First-principles data

CaAl3 (P63/mmc)
functional: r2SCAN meta-GGA
formation enthalpy: -0.26 eV/atom

SrSc2S4 (Pnma)
functional: r2SCAN meta-GGA
compression modulus: 75 GPa

Ba3Lu4O9 (R32)
functional: DFT-LDA
remark: doubtful: it includes the strain energy of another functional's geometry
formation enthalpy: -3.58 eV/atom

CaSr3S4 (P4/mmm), (100) in-plane biaxial strain of -1.5%
functional: DFT (PBEsol)
lowest zone-center optical phonon frequency (negative if imaginary): 60.55 cm^-1
direction-averaged optical dielectric constant: 4.990
static refractive index n(0) averaged over directions: 2.234

MnFeP2 (Pmc21)
functional: r²SCAN + spin-orbit coupling
magnetocrystalline anisotropy energy per unit volume: 0.71 MJ/m³
MCA energy: 0.10 meV per magnetic atom

Ca2PbSnTe4 (I4/mmm)
functional: r²SCAN+rVV10
energy separation between the two highest valence bands: 0.60 eV

SrCaMgBi2 (Cmc21)
functional: r²SCAN and r²SCAN+rVV10
refractive index for polarisation parallel to the a-axis: 3.269
refractive index for polarisation parallel to the b-axis: 3.251
n (E ∥ c): 3.281

MnPd3Cu (C2/c)
functional: r2SCAN meta-GGA
total magnetic moment per atom: 0.00 Bohr magnetons per atom

AlTaO4 (I41md), at 300 K
functional: r2SCAN meta-GGA
single-grain lattice thermal conductivity κl (a axis, 100 nm grain): 6.6 W m-1 K-1
κL along b in a single 100 nm grain: 6.6 W m-1 K-1
intragrain lattice thermal conductivity along c for a grain size of 100 nm: 6.7 W m-1 K-1

HoCd2 (P6/mmm)
functional: r2SCAN meta-GGA
modulus of rigidity (G): 35.4 GPa
Young's modulus: 89.6 GPa
Poisson's coefficient ν: 0.26
density ρ: 9.08 g cm⁻³
bulk modulus B: 60.9 GPa
universal anisotropic index: 0.43

LiRa2ReO6 (Fm-3m)
functional: r2SCAN meta-GGA
energy separation between the two highest valence bands: 0.00 eV

YCrO4 (I41/amd)
functional: PBE0
remark: in its own antiferromagnetic order
total magnetic moment per atom: 0.00 Bohr magnetons per atom

AgZnPS4 (Pna21), Ag on the Zn site (AgZn), in the growth limit that most favours this defect
functional: r²SCAN with HSE06 band edges
remark: further charges may be stable
energy of formation for net charge +1 with the electron chemical potential at the VBM: 1.01 eV
energy of formation for net charge -1 with the electron chemical potential at the VBM: 1.38 eV
energy of formation for net charge -2 with the electron chemical potential at the VBM: 4.64 eV

RbPbTbBr6 (P-31c)
functional: r²SCAN+rVV10
in-plane (ab) hole effective mass: 9.4 m_0
effective mass of holes in the c direction: 9.4 m_0

Nb3Ru4Al (P4/mmm)
functional: DFT (PBEsol)
DOS within ~0.4 eV of EF: 0.757 states/eV per atom

ZnGaON (Pmc21)
functional: AFQMC on cohesion (with the RPA's size correction)
E_coh (AFQMC): 4.114 eV/atom
fraction of the cohesive energy due to electron correlation: 45 %